DFT results

When vanadium(V) oxide (C2/m) is calculated with r2SCAN+D4, the unit cell volume is 367.1 Å³ and the number of formula units Z is 4.